Q: What does r²SCAN give for RbCu2(SO4)2(OH)·H2O (Cm)?
A: The cell volume V (Z = 2) is 400.3 Å³.

Q: What does GGA-PBEsol give for strontium metaphosphate (P-31m)?
A: The cell volume V (9 atoms) is 97.63 Å³.